First-principles data

## tetragonal Ti2NbGe2 (P4/mbm)
r²SCAN+D3(BJ) results
volume of the unit cell: 158.7 Å³
number of formula units Z: 2
volume per atom: 15.87 Å³

## rhombohedral PtAuCd2Ge2 (R-3m)
PBE results
volume of the unit cell (hexagonal axes, 18 atoms): 385.6 Å³
volume per atom: 21.42 Å³

## orthorhombic V4CN3 (Cmm2)
PBEsol results
volume of the unit cell: 135.8 Å³
number of formula units Z: 2

## Sn4GeSi3 (Pm)
SevenNet-0 (machine-learned potential) results
volume of the unit cell: 224.1 Å³
number of formula units Z: 1

## trigonal LiBiWO6 (P312)
r²SCAN+rVV10 results
volume of the unit cell: 99.00 Å³
number of atoms in the cell: 9
volume per atom: 11.00 Å³

## cubic rubidium (Im-3m)
r²SCAN+D3(BJ) results
volume of the unit cell: 184.7 Å³
number of atoms in the cell: 2

## tetragonal potassium uranate (I4/mmm)
r²SCAN+rVV10 results
volume of the unit cell: 245.1 Å³
number of atoms in the cell: 14

## orthorhombic arsenic trisulfide (Pmn2_1)
r²SCAN+D3(BJ) results
volume of the unit cell: 262.8 Å³
number of formula units Z: 2